With r2SCAN+rVV10, we obtain for Te2Br in Cm a shortest Te–Te bond length of 2.83 Å and a closest Te–Br contact distance of 2.96 Å. Calculations on Yb3TlN in Pm-3m with DFT (r2SCAN) yield a closest Yb–N contact distance of 2.40 Å and a closest Yb–Tl contact distance of 3.39 Å. With DFT (r2SCAN), we obtain for B1 Fe1 V1 in Pmma, #51 a shortest B–B bond length of 1.81 Å, a closest Fe–B contact distance of 2.08 Å and a closest V–B contact distance of 2.23 Å. Calculations on molybdenum mononitride in P6_3/mmc, #194 with DFT (r2SCAN) yield a closest Mo–N contact distance of 2.14 Å. With DFT (r2SCAN), we obtain for Pd1 Pt1 in Pmmn, #59 a closest Pd–Pt contact distance of 2.77 Å. Calculations on nickel metasilicate in C2/c, #15 with r2SCAN+U yield a closest Si–O contact distance of 1.60 Å and a closest Ni–O contact distance of 2.02 Å. With r2SCAN+rVV10, we obtain for C24H38N8O8 in P-1, #2 a closest H–O contact distance of 0.98 Å, a closest H–N contact distance of 1.03 Å, a closest C–H contact distance of 1.08 Å, a closest C–O contact distance of 1.26 Å, a closest C–N contact distance of 1.33 Å and a shortest C–C bond length of 1.36 Å. Calculations on Mg5Rh6In in Immm with DFT (r2SCAN) yield a closest Mg–Rh contact distance of 2.67 Å and a closest Rh–In contact distance of 2.71 Å. With r2SCAN+U, we obtain for Cu2 F3 in P-1, #2 a closest Cu–F contact distance of 1.89 Å. With r2SCAN+rVV10, we obtain for Ac2 Br8 Sn1 in C2/m, #12 a closest Sn–Br contact distance of 2.97 Å and a closest Ac–Br contact distance of 3.04 Å. With DFT (r2SCAN), we obtain for samarium oxymolybdate in C2/c, #15 a closest Mo–O contact distance of 1.79 Å and a closest Sm–O contact distance of 2.23 Å. Calculations on RbGd(SO4)2 in P2/c with DFT (r2SCAN) yield a closest S–O contact distance of 1.45 Å, a closest Gd–O contact distance of 2.31 Å and a closest Rb–O contact distance of 2.99 Å. With DFT (r2SCAN), we obtain for Pd12PtIn3 in P4/mmm a shortest Pd–Pd bond length of 2.78 Å, a closest Pd–Pt contact distance of 2.78 Å and a closest Pd–In contact distance of 2.81 Å. Calculations on H1 Lu1 Se1 in P-6m2, #187 with DFT (r2SCAN) yield a closest Lu–H contact distance of 2.16 Å and a closest Lu–Se contact distance of 2.89 Å. Calculations on Ag14 Bi1 In1 in P4/mmm, #123 with DFT (r2SCAN) yield a shortest Ag–Ag bond length of 2.86 Å, a closest Ag–In contact distance of 2.98 Å and a closest Ag–Bi contact distance of 3.00 Å. Calculations on Bi1 F5 Mg1 in C2/c, #15 with DFT (r2SCAN) yield a closest Mg–F contact distance of 1.94 Å and a closest Bi–F contact distance of 2.21 Å. Calculations on Ba1 H3 Na1 Pt1 in P6_3/mmc, #194 with DFT (r2SCAN) yield a closest Pt–H contact distance of 1.70 Å, a closest Na–H contact distance of 2.37 Å and a closest Ba–H contact distance of 3.03 Å. Calculations on CoPtSb6 in C2/m with r2SCAN+rVV10 yield a closest Co–Sb contact distance of 2.53 Å and a closest Pt–Sb contact distance of 2.65 Å. Calculations on Ni3 Si1 Zr2 in R-3m, #166 with DFT (r2SCAN) yield a closest Ni–Si contact distance of 2.43 Å and a closest Zr–Ni contact distance of 2.86 Å. With DFT (r2SCAN), we obtain for Fe3 Mn13 in Amm2, #38 a shortest Fe–Fe bond length of 2.42 Å, a closest Mn–Fe contact distance of 2.54 Å and a shortest Mn–Mn bond length of 2.60 Å. With DFT (r2SCAN), we obtain for Ag2 Ca1 S4 Si1 in I222, #23 a closest Si–S contact distance of 2.13 Å, a closest Ag–S contact distance of 2.52 Å and a closest Ca–S contact distance of 2.90 Å. Calculations on strontium yttrium ruthenate in P2_1/c, #14 with DFT (r2SCAN) yield a closest Ru–O contact distance of 1.96 Å, a closest Y–O contact distance of 2.22 Å and a closest Sr–O contact distance of 2.53 Å. With DFT (r2SCAN), we obtain for Mg2BiH in Pnma a closest Mg–H contact distance of 1.90 Å and a closest Mg–Bi contact distance of 2.95 Å. With DFT (r2SCAN), we obtain for Ga2 La1 Sb1 in P4/mmm, #123 a closest Ga–Sb contact distance of 3.23 Å and a closest La–Ga contact distance of 3.23 Å.